Simulation summary

Calculations on O vacancy in Cs3IO5 (Cmcm) (site 8g at 0.19 0.75 0.25) with r²SCAN with HSE06 band edges (remark: further charges may be stable) yield a number of unpaired spins in charge state +2 of 0.00, a number of unpaired spins in charge state +1 of 1 and a number of unpaired spins in charge state 0 of 0.00.
With r²SCAN with HSE06 band edges, we obtain for a B interstitial in cubic BP a number of unpaired spins in charge state +2 of 1, a number of unpaired spins in charge state +1 of 0.00, a number of unpaired spins in charge state 0 of 1 and a number of unpaired spins in charge state -1 of 0.00.
With r²SCAN with HSE06 band edges, we obtain for an O vacancy in brannerite-type ZnV2O6 (C2/m) (crystallographic site 4i, (x, y, z) = (0.31, 0, 0.43)) (remark: further charges may be stable) a number of unpaired spins in charge state +2 of 0.00 and a number of unpaired spins in charge state +1 of 1.
With r²SCAN with HSE06 band edges, we obtain for K replacing Ba in Ba3(PO4)2 (R-3m) (Wyckoff site 6c, atomic coordinates 0, 0, 0.21) (remark: further charges may be stable) a number of unpaired spins in charge state 0 of 1 and a number of unpaired spins in charge state -1 of 0.00.
With r²SCAN with HSE06 band edges, we obtain for Mn replacing Hf in HfO2 (Pca21) (remark: further charges may be stable) a number of unpaired spins in charge state +1 of 2, a number of unpaired spins in charge state 0 of 3, a number of unpaired spins in charge state -1 of 4 and a number of unpaired spins in charge state -2 of 5.
Calculations on Al on Ge's site in Mg2GeO4 (Fd-3m) with r²SCAN with HSE06 band edges (remark: further charges may be stable) yield a number of unpaired spins in charge state 0 of 1 and a number of unpaired spins in charge state -1 of 0.00.
Calculations on a Sb vacancy in Sr2YSbO6 (P21/c) with r²SCAN with HSE06 band edges (remark: further charges may be stable) yield a number of unpaired spins in charge state +3 of 0.00, a number of unpaired spins in charge state +2 of 1, a number of unpaired spins in charge state +1 of 0.00, a number of unpaired spins in charge state -1 of 0.00, a number of unpaired spins in charge state -4 of 1 and a number of unpaired spins in charge state -5 of 0.00.
With r²SCAN with HSE06 band edges, we obtain for N replacing S in AgHg2GaS4 (I-42m) a number of unpaired spins in charge state +3 of 0.00, a number of unpaired spins in charge state +2 of 1, a number of unpaired spins in charge state +1 of 0.00, a number of unpaired spins in charge state 0 of 1 and a number of unpaired spins in charge state -1 of 0.00.
With r²SCAN with HSE06 band edges, we obtain for Be replacing Al in calcium titanate-type MgAl2O4 (remark: further charges may be stable) a number of unpaired spins in charge state 0 of 1 and a number of unpaired spins in charge state -1 of 0.00.
With r²SCAN with HSE06 band edges, we obtain for antisite Si on the Zn sublattice in ZnSiAsP (I212121) a number of unpaired spins in charge state +2 of 0.00, a number of unpaired spins in charge state +1 of 1 and a number of unpaired spins in charge state 0 of 0.00.
With r²SCAN with HSE06 band edges, we obtain for Cu on Zn's site in Cu2ZnSnS4 (Pmn21) a number of unpaired spins in charge state 0 of 1 and a number of unpaired spins in charge state -1 of 0.00.
With r²SCAN with HSE06 band edges, we obtain for B replacing Si in langasite-type Ca3Al3NbSi2O14 a number of unpaired spins in charge state +2 of 1, a number of unpaired spins in charge state +1 of 0.00, a number of unpaired spins in charge state 0 of 1 and a number of unpaired spins in charge state -1 of 0.00.
With r²SCAN+rVV10 with HSE06 band edges, we obtain for a Mg vacancy in Mg2HgSe3 (Cc) (at (0.0, 0.25, 0.5), Wyckoff 4a) a number of unpaired spins in charge state +2 of 0.00, a number of unpaired spins in charge state -1 of 1 and a number of unpaired spins in charge state -2 of 0.00.
Calculations on an O interstitial in ordered Mg0.125Zn0.875O (P3m1) with r²SCAN with HSE06 band edges (remark: further charges may be stable) yield a number of unpaired spins in charge state +1 of 1, a number of unpaired spins in charge state 0 of 0.00 and a number of unpaired spins in charge state -2 of 0.00.
With r²SCAN with HSE06 band edges, we obtain for a Hf interstitial in Ba2Hf3O8 (C2/m) (remark: further charges may be stable) a number of unpaired spins in charge state +4 of 0.00, a number of unpaired spins in charge state +3 of 1 and a number of unpaired spins in charge state +2 of 0.00.
With r²SCAN+rVV10 with HSE06 band edges, we obtain for N replacing O in stibioclaudetite (SbAsO3) (4e site (0.35, 0.64, 0.45)) (remark: further charges may be stable) a number of unpaired spins in charge state +3 of 0.00, a number of unpaired spins in charge state +1 of 0.00, a number of unpaired spins in charge state 0 of 1 and a number of unpaired spins in charge state -1 of 0.00.
With r²SCAN with HSE06 band edges, we obtain for Mo replacing vanadium in orthorhombic InVO4 (remark: further charges may be stable) a number of unpaired spins in charge state +1 of 0.00 and a number of unpaired spins in charge state 0 of 1.
Calculations on Li on Zn's site in MgZn4S5 (P3m1) (site 1a at 0 0 0.8) with r²SCAN with HSE06 band edges (remark: further charges may be stable) yield a number of unpaired spins in charge state 0 of 1 and a number of unpaired spins in charge state -1 of 0.00.
Calculations on Li on Sr's site in Ba5SrO6 (C2/m) with r²SCAN with HSE06 band edges yield a number of unpaired spins in charge state +1 of 0.00, a number of unpaired spins in charge state 0 of 1 and a number of unpaired spins in charge state -1 of 0.00.
Calculations on a vacancy in diamond cubic Si (Fd-3m) with r²SCAN with HSE06 band edges (remark: In silicon so small a cell misses the pairing of the vacancy's bonds, so +1 comes out stable, which it isn't, and in r2SCAN the levels were 0.4 eV off) yield a number of unpaired spins in charge state +1 of 1, a number of unpaired spins in charge state 0 of 0.00 and a number of unpaired spins in charge state -1 of 1.
With r²SCAN with HSE06 band edges, we obtain for Mg replacing Li in Li2HfF6 (P-31m) (remark: further charges may be stable) a number of unpaired spins in charge state +1 of 0.00 and a number of unpaired spins in charge state 0 of 1.
Calculations on antisite Al on the Ga sublattice in Sr2GaAlSe5 (Cmc21) with r²SCAN+rVV10 with HSE06 band edges yield a number of unpaired spins in charge state +1 of 1 and a number of unpaired spins in charge state 0 of 0.00.
Calculations on Ce replacing In in ordered In0.25Ga0.75N (P-43m) with r²SCAN with HSE06 band edges (remark: further charges may be stable) yield a number of unpaired spins in charge state +1 of 0.00 and a number of unpaired spins in charge state 0 of 1.
With r²SCAN+rVV10 with HSE06 band edges, we obtain for S replacing O in C2H10As2N2O4 (C2/c) (8f site, fractional coordinates 0.2, 0.1, 0.2) (remark: further charges may be stable) a number of unpaired spins in charge state +1 of 1 and a number of unpaired spins in charge state 0 of 0.00.